crystal; space group; theory; result
Fe2Pd8Zn; C2/m; r2SCAN; elastic constant (C46) 1.3 GPa
monoclinic BiAlP2O8; C2/m; r2SCAN; "elastic constant (C11) 158 GPa; elastic constant (C12) 72.3 GPa; elastic constant (C13) 50.5 GPa; elastic constant (C22) 280 GPa; elastic constant (C23) 81.8 GPa; elastic constant (C33) 197 GPa"
orthorhombic ZnPdYCa; Amm2; r2SCAN; "elastic constant (C44) 22.6 GPa; elastic constant (C55) 25.6 GPa; elastic constant (C66) 27.1 GPa"
ScGa2Ge; P4/mmm; r2SCAN; "elastic constant (C11) 130 GPa; elastic constant (C12) 60.6 GPa; elastic constant (C13) 62.6 GPa; elastic constant (C33) 125 GPa; elastic constant (C44) 32.8 GPa; elastic constant (C66) 24.2 GPa"
monoclinic MnCo5O12; C2/m; r2SCAN+U+rVV10; elastic constant (C46) 5.4 GPa
C8H10FeO4; P-1; r2SCAN+rVV10; "elastic constant (C44) 12.9 GPa; elastic constant (C55) 8.1 GPa; elastic constant (C66) 9.5 GPa; elastic constant (C14) -0.7 GPa; elastic constant (C15) -2.6 GPa; elastic constant (C16) -0.1 GPa"
orthorhombic manganese aluminum; Pmma; r2SCAN; "elastic constant (C44) 91.1 GPa; elastic constant (C55) 56.7 GPa; elastic constant (C66) 92.1 GPa"
C18H6Ca3O12; R-3; r2SCAN+rVV10; elastic constant (C15) 1.6 GPa
orthorhombic Ga2AgSr; Cmcm; r2SCAN; "elastic constant (C11) 109 GPa; elastic constant (C12) 29.8 GPa; elastic constant (C13) 36.8 GPa; elastic constant (C22) 102 GPa; elastic constant (C23) 21.8 GPa; elastic constant (C33) 91.4 GPa"
monoclinic C8H5NO6; C2/c; r2SCAN+rVV10; elastic constant (C46) -6.4 GPa
tetragonal AlGaPdRh; P4mm; r2SCAN; "elastic constant (C11) 298 GPa; elastic constant (C12) 106 GPa; elastic constant (C13) 169 GPa; elastic constant (C33) 198 GPa; elastic constant (C44) 77.5 GPa; elastic constant (C66) 73.9 GPa"
tetragonal CuRhSrGe2; I-4m2; r2SCAN; "elastic constant (C11) 150 GPa; elastic constant (C12) 42.8 GPa; elastic constant (C13) 61.8 GPa; elastic constant (C33) 98.2 GPa; elastic constant (C44) 50.0 GPa; elastic constant (C66) 26.6 GPa"